Pd3TiSe4 (space group #215) by r²SCAN+rVV10 (remark: metallic, and in good metals electrons carry most of the heat) => Pugh ratio (K/G) 4.23, longitudinal acoustic velocity 2.71 km s⁻¹, shear wave velocity 1.15 km s⁻¹, Debye-averaged speed of sound 1.30 km s⁻¹, Debye temp. 134 K, κ_min 0.34 W m-1 K-1
RbGdF4 (space group #123) by r2SCAN meta-GGA => electric field gradient Vzz at Rb -10.3 ×10²¹ V/m², quadrupole asymmetry parameter for rubidium 0.00, magnitude of e²qQ/h at the Rb site 33.2 MHz, highest-frequency Rb NQR line 16.6 MHz, electric field gradient Vzz at Gd 7.40 ×10²¹ V/m², quadrupole asymmetry parameter for gadolinium 0.00
Au4AgSn3 (space group #25), +2% uniaxial strain along [001] by PET-OMat-S (machine-learned potential) => lowest q = 0 optical phonon frequency ν_opt (minus sign if imaginary) 23.16 cm⁻¹
Cs2SrCdBi2 (space group #115) by DFT (PBEsol) => E_f -0.57 eV per atom
MgCd2S2Se (space group #44) by DD-r²SCANH => theoretical largest eigenvalue gap in the neighborhood of the Fermi level 3.030 eV, theoretical occupied-unoccupied gap 3.030 eV
Ca3Lu3As2PS3 (space group #8) by DFT (PBEsol) => E_f -1.77 eV per atom
amorphous Ta51Si19Al15Ti15 oxide by r²SCAN+rVV10 (remark: a learned potential made the glass) => mean Born effective charge of aluminum 3.21 e, mean Born effective charge of oxygen -2.22 e, mean Born effective charge of silicon 3.81 e, mean Born effective charge of tantalum 5.76 e, mean Born effective charge of titanium 4.75 e
SrSi on Si(110), with segregated C by r²SCAN with HSE06 band edges (remark: this method failed its lab check) => electron barrier height 0.51 eV, hole barrier height 0.61 eV
MgZrNiPt (space group #216) by r2SCAN meta-GGA => unscreened free-carrier plasma energy ħω_p 3.50 eV, lowest of the three principal unscreened plasma energies 3.43 eV, lowest bulk plasmon energy 13.94 eV, plasmonic FOM (−Re ε/Im ε) at 633 nm 0.02, percentage of solar radiation absorbed by an opaque slab 41 %, visible light transmittance of a 10 nm film 37 %
Sc3In2Al (space group #123) by r2SCAN meta-GGA => net magnetization 0.00 μB/atom
Au4Zn3 (space group #166) by r2SCAN meta-GGA => real part of the dielectric constant at a wavelength of 633 nm -20, imaginary part of the relative permittivity at 633 nm 6.6
Heusler Pd2ZrIn by r2SCAN meta-GGA => dip position in the reflection spectrum 440 nm, reflectance R(λ_dip) 36 %